UO3 (P212121): calculated and measured properties

### Density
| source | value | notes |
|---|---|---|
| r2SCAN+rVV10 | 8.99 g/cm³ | calculated |
| hybrid DFT (HSE06) | 8.634 g/cm³ | calculated |
| DFT (r2SCAN) | 8.8 g/cm³ | calculated |
| experiment | 8.85 g/cm³ | η, X-ray |